Simulation summary

| formula | symmetry | case | method | remark | result |
|---|---|---|---|---|---|
| KLiIrBr6 | P-31c | - | r²SCAN+rVV10 | - | electrons per atom (filled shells, K 3p) 6.0; band centre from the Fermi level (filled shells, K 3p) -12.64 eV; electrons per atom (filled shells, Ir 5d) 7.3; band centre from the Fermi level (filled shells, Ir 5d) -2.86 eV; electrons per atom (filled shells, Br 4p) 5.4; band centre from the Fermi level (filled shells, Br 4p) -2.16 eV |
| Hg3BeTe4 | I-42m | - | r²SCAN+rVV10 and r²SCAN | - | strongest infrared line 408 cm-1; strongest infrared line's intensity 606 km/mol; total infrared intensity 1618 km/mol; highest polar longitudinal frequency 428 cm-1 |
| antiperovskite Co3MgC | - | - | rVV10 | - | density of states within about 0.4 eV of the Fermi level 0.882 states/eV per atom; spin polarisation near the Fermi level -24.28 %; largest spin moment on one atom 0.407 μB |
| Rb2Cu(H2P2O7)2·2H2O | P-1 | - | DFT (r2SCAN) | without LO-TO splitting | top optical phonon 3597 cm⁻¹ |
| Ti2PdSb3 | P-4m2 | - | DFT (LDA) | - | theoretical band gap 0.00 eV |
| monoclinic AlNbO4 | - | magnesium incorporated on the aluminum sublattice (MgAl) | r²SCAN with HSE06 band edges | - | emission width at 300 K (electron capture at charge 0) 0.75 eV |
| MnFe4Ga | P-3m1 | (01-12) facet | DFT (r2SCAN) | - | work function 4.59 eV |
| ScHfNO2 | I2_12_12_1 | - | DFT (PBEsol) | - | lowest optical phonon at the zone centre (negative if imaginary) 66.24 cm⁻¹; mean electronic relative permittivity 6.242; long-wavelength refractive index (mean over directions) 2.498 |